Calculated properties

With r2SCAN+rVV10, we obtain for Ag3AuBr4 (space group Pm-3m) a cell volume of 187.7 Å³ and a number of formula units Z of 1.
With r²SCAN, we obtain for Rb₂PbU₃O₁₂ (space group R-3m) a cell volume (hexagonal axes, 54 atoms) of 1030 Å³ and a volume per atom of 19.08 Å³.
Calculations on Ti₄Mo₂Fe₇ (space group R-3m) with r²SCAN yield a cell volume (hexagonal axes, 39 atoms) of 529.2 Å³ and a volume per atom of 13.57 Å³.
Calculations on orthorhombic iridium monosilicide with PET-OMAD-S (machine-learned potential) yield a cell volume (Z = 4) of 111.8 Å³.
With r²SCAN, we obtain for Au₂InGaSe₄ (space group I-4) a cell volume of 417.0 Å³ and a number of formula units Z of 2.
With r²SCAN, we obtain for MoSSe (space group Pnma) a cell volume of 212.6 Å³ and a number of atoms in the cell of 12.
With r²SCAN, we obtain for VW₂Pt₈ (space group C2/m) a cell volume (Z = 2) of 332.6 Å³.
Calculations on WPt3 (space group Pm-3m) with EAM (force field) yield a cell volume of 63.50 Å³, a number of atoms in the cell of 4 and a volume per atom of 15.88 Å³.
Calculations on MgCdZn₂O₄ (space group R3m) with r²SCAN yield a cell volume (hexagonal axes, 24 atoms) of 309.0 Å³ and a volume per atom of 12.87 Å³.
Calculations on Bi3Os3O11 (space group Pn-3) with r²SCAN yield a cell volume (Z = 4) of 818.0 Å³.
With PBEsol, we obtain for MgGa₂SiSb₄ (space group I-42m) a cell volume (16 atoms) of 468.0 Å³.
With r²SCAN, we obtain for Fr5ReO6 (space group C2/m) a cell volume (Z = 2) of 564.0 Å³.
Calculations on SbAs₃O₂S₄ (space group Cm) with rVV10 yield a cell volume (20 atoms) of 407.6 Å³.
With HSE06+D3, we obtain for LaOSe (space group Cmce) a cell volume of 480.5 Å³ and a number of atoms in the cell of 24.
With r²SCAN, we obtain for YIn₅(BO₃)₆ (space group P-3) a cell volume of 321.6 Å³, a number of atoms in the cell of 30 and a volume per atom of 10.72 Å³.
With HSE06, we obtain for Cd5OS4 (space group I-4) a cell volume (20 atoms) of 465.0 Å³ and a volume per atom of 23.25 Å³.
Calculations on BaGa₃Al (space group I4mm) with r²SCAN yield a cell volume of 226.9 Å³ and a number of formula units Z of 2.
Calculations on CsPd₂P₂ (space group I4/mmm) with PBE yield a cell volume (Z = 2) of 249.0 Å³.
With PET-MAD-S 1.6 (machine-learned potential), we obtain for InGaAl₂S₆ (space group R3) a cell volume (hexagonal axes) of 560.2 Å³ and a number of atoms in the cell of 30.
With r²SCAN, we obtain for MgNb₂H₆ (space group R-3m) a cell volume (hexagonal axes, 27 atoms) of 213.6 Å³.
With r²SCAN, we obtain for TiPt₂ (space group Immm) a cell volume (Z = 2) of 91.50 Å³.
With EAM (force field), we obtain for TiW₂ (space group Fmmm) a cell volume (12 atoms) of 197.2 Å³ and a volume per atom of 16.44 Å³.
With rev-vdW-DF2, we obtain for Hg₃SnF₆ (space group R-3) a cell volume (hexagonal axes) of 547.5 Å³ and a number of formula units Z of 3.
With HSE06, we obtain for Ba2SeH2 (space group I4/mmm) a cell volume (Z = 2) of 241.8 Å³.